Computed values

Within GGA-PBEsol, Ta2PtSiGe (I4/m) is found to have an average volume per atom of 15.3 Å^3/atom.

BaCa3Si10O6N12 (P1) was studied in r²SCAN, where its total (electronic + ionic) dielectric constant equals 11.0.

Sc2RuPt (P4/mmm) was studied in r²SCAN, where its shear modulus of elasticity equals 72.9 GPa, its Young's modulus of elasticity equals 189 GPa, its Poisson's ratio σ equals 0.30, its crystal density equals 9.50 g/cm³, its incompressibility K equals 156 GPa and its A^U equals 0.12.

TiVAl2 intermetallic (P4/mmm) was studied in r²SCAN, where its E_f equals -0.37 eV per atom.

Pd3P2S8 (P-3m1) was studied in r²SCAN+rVV10, where its me* in the ab plane equals 1.5 m_0 and its c-axis electron effective mass equals 0.99 m_0.

Within r²SCAN, Li3ScBr4Cl2 (C2) is found to have a splitting of the top two valence bands of 0.13 eV.

Cu2Mn3Sn(PO4)6 (P1) was studied in r²SCAN+U, where its convex hull distance ΔE_hull equals 58 meV per atom, its crystal density equals 3.76 g/cm³ and its spin-orbit-corrected formation energy per atom equals -2.107 eV per atom.

In substituting for Pb (site 3 of 7) in Pb7SSe4Te2 (Fmm2) (1 in 14) was studied in HSE, where its calculated gap between the highest occupied and lowest unoccupied levels equals 0.000 eV.